Computed values

V3W (Fm-3m); HSE06 (remark: without LO-TO splitting); ω_max(Γ) 282 cm-1
CuPd6Y (P4/mmm, No. 123); r²SCAN; position of the reflectivity dip 530 nm; dip reflectivity R_dip 47 %
Hf2SiAsTe2 (P-4m2, No. 115); r²SCAN; formation energy -0.83 eV/atom
Cr6CN2 (P-31m, No. 162); r²SCAN; maximum spin moment within an atomic sphere 1.94 μ_B
C20H12F2N4O4 (Cc); r²SCAN+D3(BJ); formation energy -0.25 eV/atom
GaF3 (R-3c); r²SCAN; formation energy -2.89 eV/atom [lab value: formation enthalpy = -278 kcal/mol (single crystal, 298 K)]
CrSr2O2Cl2 (I4/mmm, No. 139); HSE06 (remark: not the ground state); formation energy -2.54 eV/atom
Sr2CoTiO6 (Fm-3m); r²SCAN+U; mean atomic volume 11.2 Å3/atom
C (Fd-3m, No. 227), complex of B at a substitutional site and Be at a substitutional site; HSE06; transition level ε(0/−1) measured from the VBM 0.70 eV; transition level ε(0/−1) measured down from the CBM 4.61 eV; transition level ε(−1/−2) measured from the VBM 3.44 eV; transition level ε(−1/−2) measured down from the CBM 1.86 eV
monoclinic ZrO2, complex of Ca on the Zr site and Ga on the Zr site; PBE0 (remark: the host may rearrange around Ca_Zr–Ga_Zr(-1); a level of Ca_Zr–Ga_Zr may be missing); transition level ε(−1/−3) measured from the VBM 2.22 eV
MnZn2Se3 (Cc, No. 9); r²SCAN shifted to the HSE06 gap; refractive index extrapolated to infinite wavelength 2.44; high-frequency dielectric constant 5.95; index of refraction at 589 nm 2.60; birefringence Δn at long wavelengths 0.012; birefringence at a wavelength of 589 nm 0.017; direct absorption edge (α = 1 μm⁻¹) 2.73 eV
Ba3SrGe2 (Ibam); r²SCAN; mean Bader charge on barium atoms 1.10 e; mean Bader charge on strontium atoms 1.22 e; mean Bader charge on germanium atoms -2.26 e